Computed values

compound & symmetry & case & theory & remark & cleavage energy Ecl [J/m²] \\
\hline
MoSSe & P3m1, no. 156 & two-dimensional structure, 1-layer & rVV10 & - & 0.46 \\
HfSe₄Zr & C2/m, no. 12 & two-dimensional structure, 2L & PBE+D3(BJ) & - & 0.45 \\
VSe2 & P-3m1 & sheet, 5 layers & rev-vdW-DF2 & - & 0.39 \\
BiSbSe2Te & P2/m & sheet, 2 layers & PBE+D3(BJ) & - & 0.41 \\
C₃Pb₃Si₂ & P3m1, no. 156 & two-dimensional structure, 1-layer & rev-vdW-DF2 & doubtful & 0.61 \\
AlGa₂InS₆ & Cm, no. 8 & two-dimensional structure, 2L & PET-MAD-S 1.6+D3(BJ) (machine-learned potential) & - & 0.48 \\
PTe₂Ti₂ & R3̄m, no. 166 & two-dimensional structure, 2L & rev-vdW-DF2 & - & 0.39 \\
α-GeSe & - & two-dimensional structure, 4L & rev-vdW-DF2 & - & 0.50 \\
SSeSn & P3m1, no. 156 & two-dimensional structure, 1-layer & PBE+D3(BJ) & - & 0.34 \\
Sb2Te3 & R-3m & sheet, 1 layer & LDA & - & 0.33 \\
Hf₂SSe₃ & C2/m, no. 12 & two-dimensional structure, 2L & PBE+D3(BJ) & - & 0.44 \\
BN & P6̄m2, no. 187 & two-dimensional structure, 3L & revPBE & doubtful: it includes the strain energy of another functional's geometry & -0.24 \\
Bi₅SbTe₉ & Cm, no. 8 & two-dimensional structure, 1-layer & rVV10 & - & 0.42 \\
GeSb₂Se₄ & R3m, no. 160 & two-dimensional structure, 1-layer & r²SCAN+rVV10 & - & 0.34 \\
HfSSe & P3m1, no. 156 & two-dimensional structure, 2L & LDA & - & 0.31 \\
matlockite-type FISr & - & two-dimensional structure, 2L & PBE+D3(BJ) & - & 0.29 \\
BiSb₂ScTe₆ & Cm, no. 8 & two-dimensional structure, 3L & rVV10 & - & 0.46 \\
Cl₄MgZn & C2/m, no. 12 & two-dimensional structure, 2L & PBE+D3(BJ) & - & 0.21 \\
SbScSe₂Te & R3m, no. 160 & two-dimensional structure, 3L & PBE+D3(BJ) & - & 0.80 \\
Mo₂S₅Se₃W₂ & Cm, no. 8 & two-dimensional structure, 2L & r²SCAN+D3(BJ) & - & 0.48 \\
2H-S₂Sn & P3̄m1, no. 164 & two-dimensional structure, 5L & PBE+D3(BJ) & - & 0.33 \\
GaInS₂ & P3m1, no. 156 & two-dimensional structure, 1-layer & PET-MAD-S 1.6+D3(BJ) (machine-learned potential) & - & 0.30 \\
α-SnO & P4/nmm & sheet, 3 layers & rev-vdW-DF2 & - & 0.42 \\
TiSnS2Se2 & P2/m & sheet, 1 layer & PBE+D3(BJ) & - & 0.40 \\